Computed values

We ran r²SCAN on SrIrAl2 (R-3m) and found that its energy above the convex hull is 26 meV atom⁻¹, its cohesive energy is 4.72 eV atom⁻¹, its density of states at the Fermi energy is 0.32 per eV per atom, its γ_bare is 2.96 mJ/(mol K²), its crystallographic density D_x is 6.14 g/cc and its formation energy with SOC is -0.689 eV atom⁻¹.
When PdAuF6 (P21/c) is calculated with r2SCAN+rVV10, the C_V at 50 K is 42.4 J/(mol K), the C_V at 100 K is 87.2 J/(mol K), the C_V at 200 K is 141.6 J/(mol K), the C_V at 298 K is 166.4 J/(mol K), the C_V at 600 K is 189.6 J/(mol K) and the C_V at 1000 K is 196.0 J/(mol K).
We ran PBEsol+DMFT on TiCo3Al2 (P4/mmm) and found that its electronic specific heat coefficient C_el/T is 17.532 mJ/(mol K²).
We ran r²SCAN on Y3Rh9Sn3As2 (P-62m) and found that its energy above the convex hull is 0.0 meV atom⁻¹, its cohesive energy is 5.34 eV atom⁻¹, its density of states at the Fermi energy is 0.41 per eV per atom, its γ_bare is 16.3 mJ/(mol K²), its crystallographic density D_x is 9.60 g/cc and its formation energy with SOC is -0.817 eV atom⁻¹.
We ran r²SCAN on Ca2SbI (R-3m) and found that its lowest ω_opt(Γ) (< 0 if imaginary) is 48.21 1/cm, its average linear thermal expansion coefficient at 300 K is 23.52 10⁻⁶/K, its CTE perpendicular to c at 300 K is 19.99 10⁻⁶/K, its linear thermal expansion coefficient parallel to the c axis at 300 K is 30.58 10⁻⁶/K, its Grüneisen constant γ at 300 K is 1.665 and its heat capacity C_p at 300 K is 100.16 J/(mol K).
We ran r²SCAN on antiperovskite Sc3AlC (Pm-3m) and found that its vibrational entropy at 50 K is 4.0 J/(mol K), its vibrational entropy at 100 K is 25.0 J/(mol K), its vibrational entropy at 200 K is 74.5 J/(mol K), its vibrational entropy at 298 K is 114.0 J/(mol K), its vibrational entropy at 600 K is 193.5 J/(mol K) and its vibrational entropy at 1000 K is 255.5 J/(mol K).
When Rh2Ni3 (Immm) (-1.5% (100) biaxial strain) is calculated with PBEsol+DMFT, the electronic specific heat coefficient C_el/T is 34.190 mJ/(mol K²).
We ran r2SCAN+U on LiFeP2O7 (P2_1) and found that its C_V at 50 K is 20 J/(mol K), its C_V at 100 K is 63 J/(mol K), its C_V at 200 K is 133 J/(mol K), its C_V at 298 K is 176 J/(mol K), its C_V at 600 K is 235 J/(mol K) and its C_V at 1000 K is 258 J/(mol K).
When Ti2N2S (P-3m1) is calculated with PBEsol, the lowest ω_opt(Γ) (< 0 if imaginary) is 158.1 1/cm, the average linear thermal expansion coefficient at 300 K is 8.624 10⁻⁶/K, the CTE perpendicular to c at 300 K is 7.126 10⁻⁶/K, the linear thermal expansion coefficient parallel to the c axis at 300 K is 11.62 10⁻⁶/K, the Grüneisen constant γ at 300 K is 1.756 and the heat capacity C_p at 300 K is 96.70 J/(mol K).
When PtRuCuAl (P4_2/mmc) (in the unit cell of PtAgCuAl) is calculated with PBEsol+DMFT, the electronic specific heat coefficient C_el/T is 18.396 mJ/(mol K²).
We ran r²SCAN on V6WAl (Amm2) and found that its energy above the convex hull is 48 meV atom⁻¹, its cohesive energy is 5.06 eV atom⁻¹, its density of states at the Fermi energy is 1.21 per eV per atom, its γ_bare is 22.72 mJ/(mol K²), its crystallographic density D_x is 7.79 g/cc and its formation energy with SOC is -0.112 eV atom⁻¹.
We ran r2SCAN+rVV10 on Ti3SbTe3 (P6_3/m) and found that its energy above the convex hull is 6 meV atom⁻¹, its cohesive energy is 4.36 eV atom⁻¹, its density of states at the Fermi energy is 0.39 per eV per atom, its γ_bare is 6.44 mJ/(mol K²), its crystallographic density D_x is 5.78 g/cc and its formation energy with SOC is -0.777 eV atom⁻¹.